Computed values

Task: estimate the GGA-PBEsol result for a neutral nitrogen vacancy in N1 Sc3 Zn1 [#74] (30-atom cell, from the pure elements).
Answer: formation energy 4.74 eV